DFT results

IrGe2 in Pnnm; DFT-r2SCAN; average Bader charge of Ir: -0.79 e; average Bader charge of Ge: 0.39 e
Ibam SiSe2(100) on Cm AlGa3N4(010) [wurtzite (11-20)]; r²SCAN+rVV10; work of separation W_sep: 0.30 J/m2; shortest interatomic distance across the interface: 2.67 Å; interfacial dipole shift: -0.67 eV
HoNbO4 in C2/c, at 300 K; DFT-r2SCAN; 50% thermal conductivity accumulation frequency at 100 nm grain size: 86 cm^-1; 90% thermal conductivity accumulation frequency at 100 nm grain size: 363 cm^-1
NaLiUI6 in P-31c; r²SCAN+U; energy above the convex hull: 19 meV per atom; ρ_calc: 4.75 g cm⁻³
Sr3GaO in Pm-3m; r²SCAN+rVV10; number of 4s electrons per gallium atom in filled states: 1.6; band center ε_4s − EF of occupied Ga states: -5.40 eV; number of 4p electrons per gallium atom in filled states: 3.5; band center ε_4p − EF of occupied Ga states: -0.76 eV; number of 2p electrons per oxygen atom in filled states: 5.4; band center ε_2p − EF of occupied O states: -4.24 eV
orthorhombic bismuth trisulfide(101), S termination above S, from the bulk band edges; r²SCAN+rVV10; surface ionization potential (IP): 6.32 eV
LaRhIrGe2 in P4/nmm; DFT-r2SCAN; perceptual lightness L*: 74; colour parameter a*: 2; b* (CIELAB color): 5; chroma C*: 6
CaCeNb2O8 in I-4; r²SCAN shifted to the HSE06 gap; long-wavelength refractive index: 2.21; ion-clamped dielectric constant: 4.89; n(589 nm): 2.31; double refraction at long wavelengths: 0.075; birefringence (λ = 589 nm): 0.084; Abbe's number: 14
FeAuSb4 in P2/m; DFT-r2SCAN; minimum Fe–Sb interatomic distance: 2.52 Å; minimum Au–Sb interatomic distance: 2.78 Å
La4Ni2Rh in Fdd2; DFT-r2SCAN; mean La Bader volume: 24.5 Å^3; mean Ni Bader volume: 25.4 Å^3; mean Rh Bader volume: 29.0 Å^3
RuCu8 in I4/mmm; MGGAC; average DOS within approximately ±0.2 eV of the Fermi level: 0.621 states/eV per atom
YCoGe2 in Cmcm; PBEsol+DMFT at 600 K with a fixed double counting, paramagnetic; paramagnetic DMFT band gap: 0.0 eV; m*/m_band (DMFT): 1.18; DMFT-calculated electronic heat capacity coefficient per f.u.: 5.0 mJ/(mol K²); maximum DMFT instantaneous local moment √⟨m_z²⟩: 1.35 Bohr magnetons; largest long-lived local moment along one axis in paramagnetic DMFT: 0.10 Bohr magnetons
Ba4CaAg(110) in P4/mmm, 11.6 Å thick film; DFT-HSE06; theoretical VBM–CBM gap: 0.00 eV
iridium monosilicide in P21/c; DFT-r2SCAN; elastic constant C44: 110 GPa; elastic constant C55: 127 GPa; elastic constant C66: 147 GPa; elastic constant C15: 18.7 GPa; elastic constant C25: 25.1 GPa; elastic constant C35: -10.3 GPa
HfNbRu2 in P4/mmm; DFT-r2SCAN; minimum Hf–Ru interatomic distance: 2.77 Å; minimum Nb–Ru interatomic distance: 2.77 Å
Sn3Se4Te2 in P-3m1; rev-vdW-DF2; ΔHf: -0.24 eV per atom
ordered SiTe1.5S0.5 in Cm; r²SCAN+rVV10; number of 3p electrons per silicon atom in filled states: 2.4; number of 5s electrons per tellurium atom in filled states: 1.8; occupied Te 5s band centre relative to the VBM: -10.51 eV; number of 5p electrons per tellurium atom in filled states: 4.2; occupied Te 5p band centre relative to the VBM: -2.17 eV; number of 3p electrons per sulfur atom in filled states: 4.5
face-centered cubic Pt(111) on top of orthorhombic Na2PtO2(011); r²SCAN+rVV10 (remark: this method failed a lab check: work of separation); work of separation W_sep: 1.14 J/m2
Co2MnAl in Fm-3m, at T = 600 K; DFT-r2SCAN (remark: metallic, and in good metals electrons carry most of the heat; the lattice part leaves out scattering by electrons, so may be too high); phonon thermal conductivity (κph): 22 W/(m·K); lattice thermal conductivity without isotope scattering: 22 W/(m·K); lattice thermal conductivity of a polycrystal with 100 nm grains: 16 W/(m·K); thermal diffusivity due to phonons: 6.3 mm²/s; isochoric heat capacity Cv: 3.53 MJ/(m³ K); heat-capacity-weighted phonon–phonon linewidth in per cent of frequency: 0.82
tausonite (strontium titanium oxide), promethium at the strontium position (PmSr), in the growth limit that most favours this defect; r²SCAN with HSE06 band edges (remark: further charges may be stable; The perfect crystal gains by a distortion that a defect or a carrier set off in another calculation, so it is probably unstable at 0 K, and these numbers are for the undistorted form); defect formation energy with EF halfway between the VBM and CBM: -1.72 eV
Na4Ag2AsP in Amm2; DFT-r2SCAN; lattice vibrational free energy at 50 K: 25 meV per atom; lattice vibrational free energy at 100 K: 20 meV per atom; lattice vibrational free energy at 200 K: -3 meV per atom; lattice vibrational free energy at 298 K: -38 meV per atom; lattice vibrational free energy at 600 K: -187 meV per atom; lattice vibrational free energy at 1000 K: -445 meV per atom
orthorhombic AlGaN2(110) [wurtzite (10-10)] on top of orthorhombic Ba3P4(010); r²SCAN+rVV10; work of separation W_sep: 1.13 J/m2; shortest interatomic distance across the interface: 2.53 Å; interfacial dipole shift: 2.05 eV
Ta3NbOs2 in Cmmm; DFT-r2SCAN; minimum Ta–Os interatomic distance: 2.75 Å; minimum Ta–Nb interatomic distance: 2.77 Å
disilicon dinitride oxide in Cmc21, phosphorus at the nitrogen position (PN); r²SCAN with HSE06 band edges (remark: further charges may be stable); number of singly occupied orbitals in the +1 charge state: 1; number of singly occupied orbitals in the 0 charge state: 0.00; number of singly occupied orbitals in the -2 charge state: 0.00